Calculations on BaF₆Ni in R-3 with a learned potential, on a structure that the potential relaxed and DFT didn't yield a mean atomic volume of the structure optimised with a machine-learned potential and not with DFT of 13.42 Å³/atom, a MLIP formation energy (MLIP-relaxed structure, no DFT relaxation) of -2.588 eV/atom and an energy relative to competing phases from a machine-learning potential, on a geometry optimized with the potential but not with DFT of 32 meV atom⁻¹. With r2SCAN, we obtain for H₂KP in Imm2 a V/N of 20.3 Å³/atom. Calculations on Cs3AsO4 in Imm2 with HSE06 yield a computed minimum direct band gap of 5.02 eV. Calculations on Cl₄Rb₃Tl in Im-3m with r2SCAN+rVV10 yield an EST(h⁺) of 0.46 eV and a hole polaron level above the VBM of 1.92 eV. With LDA, we obtain for Li2O in Fm-3m (-1% biaxial strain in the (001) plane) an electron band mass of 0.49 m₀. With r2SCAN, we obtain for LiPd in R-3m a phonon-limited resistivity along the most conductive direction at 300 K of 2.30 micro-ohm cm, a resistivity anisotropy ρ_max/ρ_min of 4.45, an electrical resistivity due to phonon scattering at 77 K, calculated with Ziman's formula and the r2SCAN functional of 0.49 micro-ohm cm, a phonon-limited temperature coefficient of resistivity α (r2SCAN, 300 K) of 0.37 % per K, a τ_Drude (300 K, r2SCAN) of 40.7 fs and a ħω_p (r²SCAN) of 6.22 eV. Calculations on LaNi₄Th₄ in Immm with r2SCAN yield a ρ of 10.21 g cm⁻³, a ΔE vs. competing phases of 28 meV atom⁻¹ and an atomization energy per atom of 5.46 eV/atom. With r2SCAN, we obtain for BCsS₂ in P-6m2 a magnetization M of 0.00 μB per atom. With r2SCAN+rVV10, we obtain for HO₃Ta in Cc a ρ of 7.62 g cm⁻³, a ΔE vs. competing phases of 59 meV atom⁻¹ and an atomization energy per atom of 6.30 eV/atom. Calculations on ClH₃O₂P in P1 with r2SCAN+D4 yield a V/N of 12.9 Å³/atom. With r2SCAN+rVV10, we obtain for Br₂HgSe₂Zn₂ in P-4m2 a largest principal effective mass of holes of 4.77 m₀, a splitting between the top two valence bands at the VBM of 0.00 eV, a minimum energy separation to the next conduction band for states near the CBM of 2.12 eV, a smallest energy separation to the next band among states near the valence band maximum of 0.00 eV and an avg. intralayer electron eff. mass of 0.18 m₀. Calculations on CaCoSi₃ in I4mm with r2SCAN yield a magnetization M of 0.00 μB per atom. With r2SCAN, we obtain for Cs₃NaO₈W₂ in Pmn2₁ a V/N of 21.0 Å³/atom. Calculations on Li3InN2 in Ia-3 with HSE06 yield an E_f of -0.34 eV/atom. Calculations on CsCl-type CuY with r2SCAN yield a room-temperature resistivity of 18.6 micro-ohm cm. Calculations on MnGa2SiO6 in P-6m2 with PET-OMat-S (machine-learned potential) yield a lowest zone-center optical phonon frequency (negative if imaginary) of -76.96 1/cm. With PBE, we obtain for Na3Y3I4Br8 in P2/m a computed minimum direct band gap of 2.92 eV. With r2SCAN+rVV10, we obtain for AgH₄MoNS₄ in I-4 a magnetization M of 0.00 μB per atom. Calculations on SrBiO2Br in P4/mmm with r2SCAN+rVV10 yield a ρ of 6.58 g cm⁻³ and an atomization energy per atom of 4.43 eV/atom. Calculations on IMoS in F-43m with r2SCAN yield a ρ of 5.90 g cm⁻³, a ΔE vs. competing phases of -3 meV atom⁻¹ and an atomization energy per atom of 4.01 eV/atom. Calculations on Cl₆CuMnRb₂ in P4₂/mnm with PBE yield a V/N of 26.4 Å³/atom. Calculations on MgPd₂Sn₂ in P-3m1 (wavelength: 633, thickness: 10) with r2SCAN yield a smallest principal plasma frequency ħω_p of 4.30 eV, a R(633 nm) of 53 %, a negative of the ratio of the real to the imaginary part of the permittivity at 633 nm of 0.00, a color coordinate L* of 79, an a* of -2 and a b* of -4. Calculations on CaO₃Ti in Pm-3m (in the unit cell of SrTiO₃) with r2SCAN yield a Poisson's ratio from the Hill-averaged bulk and shear moduli of 0.235, a speed of sound (longitudinal, polycrystalline) of 8.910 km/s, an aggregate shear-wave velocity VS of 5.246 km/s and a θD from elastic constants of 757.6 K. As measured, CaO3Ti (perovskite, Pnma) has a longitudinal speed of sound of 8.84 km/s (isotropic aggregate value). As measured, unstrained CaO3Ti (orthorhombic, Pnma) has a transverse speed of sound of 5.07 km/s (polycrystal). As measured, unstrained CaO3Ti (perovskite, Pnma) has a Poisson's ratio of 0.25 and a Debye temperature of 750 K (from elastic constants, from room-temperature mean sound velocity). With r2SCAN, we obtain for CoOsRe in Ama2 a bulk modulus of 337 GPa.